## SrCd2As2 (space group P-3m1)
r2SCAN results
unit cell volume: 129.3 Å³
number of formula units Z: 1
volume per atom: 25.86 Å³

## BaMgAsF (space group P4/nmm)
r2SCAN results
cell volume (8 atoms): 185.2 Å³
volume per atom: 23.14 Å³

## AlIrI2Br4 (space group C2/c)
r2SCAN+rVV10 results
volume of the unit cell: 929.9 Å³
number of formula units Z: 4

## Ca4Au3Sb (space group I4/mmm)
BEEF-vdW results
volume of the conventional unit cell: 419.9 Å³
number of formula units Z: 2

## Fe3Pd5 (space group P4/mmm)
MEAM (force field) results
conventional cell volume: 111.5 Å³
number of atoms in the cell: 8

## Ca2HgTl (space group Fm-3m)
r2SCAN results
unit-cell volume (Z = 4): 440.8 Å³
volume per atom: 27.55 Å³

## K2Pd (space group P6/mmm)
WC results
volume of the unit cell: 84.06 Å³
number of formula units Z: 1

## PtAl3 (space group R-3m)
PBEsol results
cell volume (hexagonal axes, Z = 3): 187.3 Å³
volume per atom: 15.61 Å³

## lithium borocarbide (LiBC) (space group P-6m2)
r2SCAN results
unit cell volume (3 atoms): 22.98 Å³
volume per atom: 7.660 Å³

## Ba2GaF7 (space group C2/m)
r2SCAN+rVV10 results
volume of the unit cell: 311.2 Å³
number of atoms in the cell: 20
volume per atom: 15.56 Å³

## CdAlSbSe (space group Pmn2_1)
r2SCAN results
unit cell volume: 231.0 Å³
number of formula units Z: 2
volume per atom: 28.88 Å³

## Cd3(OH)6·2H2O (space group C2/m)
r2SCAN+rVV10 results
unit cell volume: 375.5 Å³
number of atoms in the cell: 42

## TaNbCu3Al3 (space group P4mm)
r2SCAN results
volume of the conventional unit cell (8 atoms): 117.1 Å³

## CsMgVCl6 (space group C2)
r2SCAN+U+rVV10 results
cell volume (18 atoms): 539.3 Å³

## HgMgSeTe (space group Pmm2)
SevenNet-l3i5 (machine-learned potential) results
unit cell volume: 129.1 Å³
number of formula units Z: 1
volume per atom: 32.28 Å³

## yttrium oxytelluride (Y2O2Te) (space group I4/mmm)
r2SCAN+rVV10 results
conventional cell volume (Z = 2): 189.5 Å³
volume per atom: 18.95 Å³

## ZrAgGa (space group C2/m)
BEEF-vdW results
unit cell volume (Z = 4): 228.6 Å³

## Sr4Bi2Se (space group I4/mmm)
PBEsol results
conventional cell volume (Z = 2): 543.0 Å³
volume per atom: 38.79 Å³

## Cs2AuCuTe2 (space group C2/m)
PBEsol results
cell volume V: 502.2 Å³
number of atoms in the cell: 12

## FeCo2Ge (space group P4/mmm)
AM05 results
volume of the conventional unit cell (4 atoms): 45.14 Å³

## CuBiTe3 (space group Cmc2_1)
HSE06 results
unit cell volume: 649.0 Å³
number of formula units Z: 4

## Mg3Cd3SeTe5 (space group P3m1)
r2SCAN results
volume of the conventional unit cell: 399.6 Å³
number of formula units Z: 1

## Ni5Ge3 (space group R-3m)
r2SCAN results
unit cell volume (hexagonal axes, Z = 3): 314.6 Å³

## SrCuSi2O6 (space group P-1)
r2SCAN results
unit cell volume (Z = 2): 265.4 Å³
volume per atom: 13.27 Å³